Calculated properties

With MEAM (force field), we obtain for Co7Pt3 [C2/m, No. 12] a unit cell volume (20 atoms) of 255.2 Å³.
Calculations on Ti6CuRu2Zn3 [Cmmm, No. 65] with r2SCAN+rVV10 yield a unit cell volume of 352.3 Å³, a number of atoms in the cell of 24 and a volume per atom of 14.68 Å³.
Calculations on ilmenite-type MnGeO3 [R-3] with PBEsol yield a unit cell volume (hexagonal axes) of 311.2 Å³ and a number of atoms in the cell of 30.
With r2SCAN+rVV10, we obtain for PaO(CO3)(OH) [P21] a unit cell volume (Z = 2) of 163.5 Å³.
With r2SCAN+SOC, we obtain for Ni3In2Sn [P6/mmm, No. 191] a unit cell volume (Z = 1) of 101.8 Å³.
Calculations on NaCd3SeI5 [Cm, No. 8] with HSE06 yield a unit cell volume of 870.0 Å³ and a number of formula units Z of 2.
With PBEsol, we obtain for IrNiCu2Al4 [Pmmm, No. 47] a unit cell volume of 102.1 Å³ and a number of formula units Z of 1.
Calculations on Ta2HfSnSe8 [C2/m, No. 12] with r2SCAN+D3(BJ) yield a unit cell volume (24 atoms) of 592.4 Å³ and a volume per atom of 24.68 Å³.
With r²SCAN, we obtain for MoCoB2 [Pnma] a unit cell volume of 144.6 Å³, a number of atoms in the cell of 16 and a volume per atom of 9.040 Å³.
With r²SCAN, we obtain for silicon carbide [P3m1, No. 156] a unit cell volume (Z = 5) of 103.3 Å³.
Calculations on Mg6Ge2Si [Immm] with r2SCAN+rVV10 yield a unit cell volume (18 atoms) of 381.2 Å³.
With r²SCAN, we obtain for La4Pd3O10 [C2/m] a unit cell volume of 1986 Å³, a number of atoms in the cell of 136 and a volume per atom of 14.60 Å³.
Calculations on Ga2Al2PSb3 [P3m1] with r²SCAN yield a unit cell volume (8 atoms) of 213.9 Å³.
With HSE06+D3, we obtain for germanium tetrafluoride [C2/c, No. 15] (remark: doubtful: two programs disagree under rVV10) a unit cell volume (20 atoms) of 313.6 Å³.
With PBEsol, we obtain for Li4I3Cl [Pm-3m] a unit cell volume of 190.1 Å³, a number of formula units Z of 1 and a volume per atom of 23.76 Å³.
Calculations on ordered Rb0.5Li0.5Br [Immm, No. 71] with MACE-MPA-0 (machine-learned potential) yield a unit cell volume (16 atoms) of 533.0 Å³.
With PET-OMat-S+D3(BJ) (machine-learned potential), we obtain for In3GaP4 [I-42m, No. 121] a unit cell volume of 385.5 Å³, a number of formula units Z of 2 and a volume per atom of 24.09 Å³.
Calculations on arsenic(III) oxide [P21, No. 4] with r2SCAN+rVV10 yield a unit cell volume (Z = 4) of 319.0 Å³.
With r²SCAN, we obtain for rosiaite-type strontium metaantimonate a unit cell volume of 130.9 Å³ and a number of atoms in the cell of 9.
Calculations on CdSnGe2As4 [I-4, No. 82] with LDA yield a unit cell volume of 409.4 Å³ and a number of formula units Z of 2.
Calculations on cuprous ferrite [I-4m2, No. 119] with HSE06 yield a unit cell volume (Z = 2) of 114.3 Å³.
Calculations on Ru4IrNiAl6 [P4mm, No. 99] with SevenNet-l3i5 (machine-learned potential) yield a unit cell volume (Z = 1) of 162.1 Å³ and a volume per atom of 13.51 Å³.
Calculations on A15 Nb3Rh with SevenNet-0 (machine-learned potential) yield a unit cell volume of 139.4 Å³, a number of formula units Z of 2 and a volume per atom of 17.43 Å³.
With r²SCAN, we obtain for K2PtO3 [C2/m] a unit cell volume (24 atoms) of 338.2 Å³.
Calculations on Cu2CdSnTeS3 [Cm, No. 8] with PBEsol yield a unit cell volume of 362.4 Å³, a number of atoms in the cell of 16 and a volume per atom of 22.65 Å³.
With PBEsol, we obtain for Cu4InSb [F-43m] a unit cell volume (Z = 4) of 359.9 Å³.
With LDA, we obtain for ZrNi2P2 [I4/mmm, No. 139] a unit cell volume (10 atoms) of 124.2 Å³ and a volume per atom of 12.42 Å³.
Calculations on BaWN3 [C2/m, No. 12] with r²SCAN yield a unit cell volume of 337.6 Å³, a number of formula units Z of 4 and a volume per atom of 16.88 Å³.
Calculations on MgZrS2 [P63/mmc, No. 194] with SCAN yield a unit cell volume (Z = 2) of 140.6 Å³.
With SevenNet-0 (machine-learned potential), we obtain for ZrTaRh2 [P4/mmm] (remark: doubtful: it relaxed to a cell whose proportions differ from the given one's by over 8%) a unit cell volume (4 atoms) of 70.20 Å³ and a volume per atom of 17.55 Å³.
With r²SCAN, we obtain for MnCo2Pt5 [Fmm2, No. 42] a unit cell volume of 459.3 Å³ and a number of formula units Z of 4.
Calculations on Ge2SiN4 [Imma] with PET-OMat-S (machine-learned potential) yield a unit cell volume of 268.4 Å³ and a number of atoms in the cell of 28.